compound & symmetry & system & functional & remark & result \\
\hline
Ga$_{2}$AlP$_{2}$As & I$\bar{4}$m2 & - & WC & - & volume 21.5 Å³ per atom \\
SrLaAgSn & F-43m & - & MACE-MPA-0 (machine-learned potential) & - & bulk modulus 44 GPa \\
Rb2Si4O9 & P63/m & at 300 K & r2SCAN meta-GGA & - & frequency below which heat is carried in 100 nm grains (50%) 137 cm-1; frequency below which heat is carried in 100 nm grains (90%) 420 cm-1 \\
BaSrTe2 & R3m & - & PET-MAD-S 1.6 (machine-learned potential) & - & elastic constant C44 20.44 GPa; Poisson's ratio (Hill average) 0.273; longitudinal speed of sound in a polycrystal 3.364 km/s; transverse speed of sound in a polycrystal 1.881 km/s; elastic Debye temperature 181.3 K \\
I4/mcm W5Si3(110) on Pnma SrV2O6(001) & - & - & r2SCAN+rVV10 & this method failed a lab check: work of separation & work of separation 1.83 J/m² \\
MnZrV$_{2}$O$_{6}$ & P1 & - & r2SCAN with spin–orbit coupling & - & spin magnetisation 0.11 T \\
Ca3GeS4 & Pmm2 & - & PET-OMat-S (machine-learned potential) & - & lowest optical phonon at the zone centre (negative if imaginary) 66.60 cm⁻¹ \\
Ca$_{2}$PtGaO$_{6}$ & P2$_{1}$/c & - & r2SCAN meta-GGA & - & shear modulus 75.5 GPa; Young's modulus 199 GPa; Poisson ratio 0.32; density 6.52 g/cm³; hydrostatic bulk modulus 180 GPa; universal anisotropy index 0.14 \\